First-principles data

According to r2SCAN, polar orthorhombic HfO2 [Pca21] (-2% biaxial strain in the (100) plane) has a lowest zone-centre optic mode frequency (negative when imaginary) of 132.2 cm^-1, a mean κ_lat (T = 300 K) of 14.06 W/(m·K) and a directionally averaged lattice thermal conductivity at 300 K without isotope scattering of 14.11 W/(m·K). Measurements on unstrained HfO2 (phase not stated) find a thermal conductivity of 1.7 W/(m K) (298 K, typical insulator ceramic, specific gravity 9.0).
According to SevenNet-0 (machine-learned potential), LaRu2GeP [I4mm] (+2% biaxial strain in the (001) plane) has a lowest zone-centre optic mode frequency (negative when imaginary) of 55.96 cm^-1.
At the vdW-DF3-opt2 level, TiNbGaAl [Pmmm] shows a lowest zone-centre optic mode frequency (negative when imaginary) of 165.9 cm^-1.
According to rev-vdW-DF2, Sc2BiSe [R-3m] (on the lattice of In2BiSe) has a lowest zone-centre optic mode frequency (negative when imaginary) of 76.97 cm^-1.
At the PBEsol level, Föppl-structure LiO (+2% biaxial strain in the (11-20) plane, other dimensions held) shows a lowest zone-centre optic mode frequency (negative when imaginary) of 110.4 cm^-1, a relative permittivity εr (electronic contribution, averaged over directions) of 3.121 and a static refractive index n(0) averaged over directions of 1.767.
At the PBEsol level, BaPtZn [P-6m2] shows a lowest zone-centre optic mode frequency (negative when imaginary) of 70.27 cm^-1.
At the PBEsol level, Ag3AuSe2 [R32] (+1% uniaxial strain along [11-20]) shows a lowest zone-centre optic mode frequency (negative when imaginary) of 55.26 cm^-1.
At the r2SCAN level, NaCaLuH6 [P-6] (at 5 GPa) shows a lowest zone-centre optic mode frequency (negative when imaginary) of 71.30 cm^-1.
According to HSE06, BaLaPt2Bi2 [P-3m1] (on the lattice of BaLaNi2Bi2) has a lowest zone-centre optic mode frequency (negative when imaginary) of 47.54 cm^-1.
According to PBEsol, CdZn3Ge2O8 [R-3m] has a lowest zone-centre optic mode frequency (negative when imaginary) of 74.71 cm^-1.
According to rev-vdW-DF2, CO2-III [Cmce] (at 4 GPa) has a lowest zone-centre optic mode frequency (negative when imaginary) of 93.69 cm^-1.
According to PBEsol, Cr6InSi [Pm-3] has a lowest zone-centre optic mode frequency (negative when imaginary) of 143.6 cm^-1.
According to PBEsol, AgZn2InSe4 [I-42m] has a lowest zone-centre optic mode frequency (negative when imaginary) of 44.46 cm^-1.
According to MACE-MPA-0 (machine-learned potential), VInO2 [R-3m] has a lowest zone-centre optic mode frequency (negative when imaginary) of 51.34 cm^-1.
According to PET-MAD-S 1.6 (machine-learned potential), CaTl2Bi2 [I4/mmm] has a lowest zone-centre optic mode frequency (negative when imaginary) of -33.59 cm^-1.
According to PBEsol, AuScS2 [R-3m] has a lowest zone-centre optic mode frequency (negative when imaginary) of 73.23 cm^-1, a relative permittivity εr (electronic contribution, averaged over directions) of 8.498 and a static refractive index n(0) averaged over directions of 2.915.
At the LC-ωPBE level, antifluorite Li2Te [Fm-3m] (-1.5% biaxial strain in the (001) plane) shows a lowest zone-centre optic mode frequency (negative when imaginary) of 275.7 cm^-1.
At the HSE06 level, LaMgAsO [P4/nmm] shows a lowest zone-centre optic mode frequency (negative when imaginary) of 54.36 cm^-1.
At the PET-MAD-S 1.6 (machine-learned potential) level, Cu2ZnSiS2Se2 [Fmm2] shows a lowest zone-centre optic mode frequency (negative when imaginary) of 65.28 cm^-1, a mean κ_lat (T = 300 K) of 4.658 W/(m·K) and a directionally averaged lattice thermal conductivity at 300 K without isotope scattering of 4.726 W/(m·K).
According to MEAM (force field), B20 PtAl [P213] has a lowest zone-centre optic mode frequency (negative when imaginary) of 99.05 cm^-1.
According to PET-MAD-S 1.6 (machine-learned potential), PbHgZnTe3 [I4mm] has a lowest zone-centre optic mode frequency (negative when imaginary) of -95.41 cm^-1.
At the HSE12+SOC level, HgAl2 [Fm-3m] (on the lattice of AuAl2) shows a lowest zone-centre optic mode frequency (negative when imaginary) of 254.9 cm^-1.
According to PBEsol, Fe2Pd3Au [P4/mmm] has a lowest zone-centre optic mode frequency (negative when imaginary) of 66.50 cm^-1.
According to r2SCAN, HfPdAgAl [F-43m] (at 20 GPa) has a lowest zone-centre optic mode frequency (negative when imaginary) of 133.2 cm^-1.